Simulation summary

[DFT (r2SCAN)] GdAlO₃ (gadolinium orthoaluminate) (Imma): energy of the next same-spin conduction band above the lowest conduction band = 0.00 eV, hole mass = 1.9 mₑ, valence-band density-of-states effective mass = 4.0 mₑ, 300 K effective density of valence-band states NV = 2e+20 per cm³, spacing between the uppermost valence band and the next one of like spin = 0.01 eV
[DFT (r2SCAN)] KGdBeF₆ (P2₁/m): energy of the next same-spin conduction band above the lowest conduction band = 0.00 eV, energy of the opposite-spin conduction band minimum above the CBM = 1.35 eV, hole mass = 13 mₑ, valence-band density-of-states effective mass = 7.5 mₑ, 300 K effective density of valence-band states NV = 5.2e+20 per cm³, spacing between the uppermost valence band and the next one of like spin = 0.00 eV